DFT results

Ga₇AlTe₃Se₅ in P3m1
functional: TASK
conduction-band effective mass: 0.59 m_0

Ti₄GaC₃ MAX phase
functional: r2SCAN
dν/dP of the highest-wavenumber mode: 3.7 cm-1/GPa
mode Grüneisen parameter γ(ω_max): 0.97
min. Grüneisen γ (modes ≥ 50 cm-1): 0.96
bulk modulus (K): 186 GPa